Simulation summary

TeSO4 (space group #9) | r2SCAN, harmonic, at constant volume | r2SCAN harmonic phonon heat capacity at 298 K: 109.2 J/(mol K)
AuSc3N2 (space group P63/mmc) | DFT-r2SCAN | energy above the hull (EAH): 116 meV atom⁻¹ | cohesive energy: 5.80 eV per atom | total DOS at the Fermi energy: 0.42 per eV per atom | band-structure Sommerfeld coefficient γ_band: 5.88 mJ/(mol K²) | crystal density: 6.98 g/cm^3 | formation enthalpy with spin-orbit coupling: -1.629 eV per atom
GaPtY2 (space group #11) | DFT-r2SCAN | energy above the hull (EAH): 28 meV atom⁻¹ | cohesive energy: 5.22 eV per atom | total DOS at the Fermi energy: 0.70 per eV per atom | band-structure Sommerfeld coefficient γ_band: 6.64 mJ/(mol K²) | crystal density: 8.01 g/cm^3 | formation enthalpy with spin-orbit coupling: -1.024 eV per atom
Mg6Ca (space group #62) | DFT-r2SCAN | energy above the hull (EAH): 33 meV atom⁻¹ | cohesive energy: 1.79 eV per atom | total DOS at the Fermi energy: 0.39 per eV per atom | band-structure Sommerfeld coefficient γ_band: 6.37 mJ/(mol K²) | crystal density: 1.73 g/cm^3
Al6Sr2O11 (space group #58) | DFT-r2SCAN | Cv (T = 50 K): 40 J/(mol K) | Cv (T = 100 K): 110 J/(mol K) | Cv (T = 200 K): 239 J/(mol K) | Cv (T = 298 K): 323 J/(mol K) | Cv (T = 600 K): 422 J/(mol K) | Cv (T = 1000 K): 454 J/(mol K)
Mo2Pd3 (space group I4/mmm) | DFT-r2SCAN | energy above the hull (EAH): 55 meV atom⁻¹ | cohesive energy: 4.73 eV per atom | total DOS at the Fermi energy: 0.95 per eV per atom | band-structure Sommerfeld coefficient γ_band: 11.15 mJ/(mol K²) | crystal density: 11.35 g/cm^3
ScCaSe2 (space group #123) | PET-OMAD-S (machine-learned potential) | lowest zone-center optical phonon frequency (negative if imaginary): 86.36 cm⁻¹ | mean linear expansion coefficient α at 300 K: 16.62 10⁻⁶/K | in-plane (⊥ c) coefficient of linear thermal expansion at 300 K: 16.54 10⁻⁶/K | linear expansion coefficient α∥c at 300 K: 16.79 10⁻⁶/K | macroscopic Grüneisen parameter at 300 K: 1.946 | Cp at 300 K: 97.08 J/(mol K)
Ni3Tl2S2 (space group R-3m) | DFT-r2SCAN | energy above the hull (EAH): 0.0 meV atom⁻¹ | cohesive energy: 3.77 eV per atom | total DOS at the Fermi energy: 0.55 per eV per atom | band-structure Sommerfeld coefficient γ_band: 9.03 mJ/(mol K²) | crystal density: 8.93 g/cm^3 | formation enthalpy with spin-orbit coupling: -0.337 eV per atom